{"compound": "tetragonal YMg2Al", "space_group": "P4/mmm", "method": "r²SCAN", "bulk modulus [GPa]": 53}
{"compound": "monoclinic CaHPO3·H2O", "space_group": "P2_1/c", "method": "r2SCAN+rVV10 and r2SCAN", "electron Frohlich coupling": 5.28, "electron polaron binding [meV]": 344, "hole Frohlich coupling": 12.0, "mean longitudinal polar phonon [meV]": 60}
{"compound": "Mg2Cd3Se2Te3", "space_group": "I-4m2", "method": "r2SCAN+D4", "theoretical smallest direct gap [eV]": 1.663}
{"compound": "monoclinic AuAlSe2", "space_group": "P2_1/m", "method": "HSE", "theoretical band gap with spin-orbit coupling [eV]": 0.00}
{"compound": "orthorhombic AgCuS", "space_group": "Cmcm", "method": "r²SCAN", "mean on site force constant (Ag) [N/m]": 67, "mean on site force constant (Cu) [N/m]": 72, "mean on site force constant (S) [N/m]": 145}
{"compound": "monoclinic Sr3FeTa2O9", "space_group": "C2/m", "method": "HSE", "sizes of the largest moments within atomic spheres (Fe) [μB]": 3.47}
{"compound": "La2MoTe3O12", "space_group": "Pnma", "method": "r2SCAN shifted to the HSE06 gap", "onset of direct absorption at 1 per μm [eV]": 4.91, "theoretical onset above band gap [eV]": 0.06, "onset of direct absorption at 10 per μm [eV]": 5.01, "direct absorption at 589 nm [per μm]": 0.00, "efficiency of an ideal solar cell 0.5 μm thick by direct absorption [%]": 0.0}
{"compound": "hexagonal Ti4SnC2P", "space_group": "P-6m2", "system": "W_Ti center (site 2 of 2), 1 of 16 replaced", "method": "HSE", "substitution energy [eV]": 1.7}
{"compound": "monoclinic Mg3HfZr2N6", "space_group": "C2/m", "method": "r²SCAN", "mean phonon frequency (Mg) [cm-1]": 283, "mean phonon frequency (Hf) [cm-1]": 152, "mean phonon frequency (Zr) [cm-1]": 218, "mean phonon frequency (N) [cm-1]": 493}
{"compound": "cubic Ir3Cu3Ga8(211) surface", "space_group": "Pm-3m", "method": "r²SCAN", "remark": "perhaps lowered by a distortion", "surface energy [J/m2]": 0.9}
{"compound": "amorphous Si62Al22Ca16 oxide", "method": "r2SCAN+rVV10", "remark": "a learned potential made the glass; this method failed its lab check; its conductivities tend to be low", "Allen-Feldman thermal conductivity (100 K) [W/(m K)]": 0.457, "Allen-Feldman thermal conductivity (150 K) [W/(m K)]": 0.640, "Allen-Feldman thermal conductivity (200 K) [W/(m K)]": 0.767, "Allen-Feldman thermal conductivity (250 K) [W/(m K)]": 0.858, "Allen-Feldman thermal conductivity (400 K) [W/(m K)]": 1.02, "Allen-Feldman thermal conductivity (500 K) [W/(m K)]": 1.07}
{"compound": "orthorhombic RbMnHfS3", "space_group": "Cmcm", "method": "r²SCAN", "sizes of spin moments (with spin-orbit coupling, Mn) [μB]": 3.68, "sizes of spin moments (with spin-orbit coupling, Hf) [μB]": 0.19, "net spin moment (with spin-orbit coupling) [μB per formula unit]": 4.00}
{"compound": "ilmenite-type MnGeO3", "method": "HSE", "electronic permittivity": 3.87, "refractive index": 1.97, "birefringence": 0.036, "reflectance below the gap": 0.106, "electronic polarisability [Å³ per formula unit]": 6.11, "experimental value": "MnGeO3 (orthopyroxene (enstatite type), Pbca): refractive index 1.826 (single crystal, at 589 nm, least principal value)"}
{"compound": "monoclinic Sc6Si2GeSe3", "space_group": "C2/m", "method": "PET-OMat-S (machine-learned potential)", "shear modulus (Hill average) [GPa]": 42.22, "Young's modulus (Hill average) [GPa]": 106.2, "highest zone-centre vibration of the computed cell [cm⁻¹]": 329.7, "energy of mixing from Sc2GeSe and Sc2SiSe in the R-3m structure [meV/atom]": 0.065, "Poisson's ratio (Hill average)": 0.258, "longitudinal speed of sound in a polycrystal [km/s]": 5.532}
{"compound": "rhombohedral KZn2(BO3)Cl2", "space_group": "R32", "system": "v_K center, at the chemical potential limit most favorable to the defect", "method": "r2SCAN with HSE06 band edges", "formation energy with Fermi level in mid gap [eV]": 0.41}
{"compound": "monoclinic Sr2SnO2SeS", "space_group": "Cm", "system": "-0.5% equibiaxial strain in (100)", "method": "r²SCAN", "remark": "without LO-TO splitting", "highest zone-center phonon [cm-1]": 596}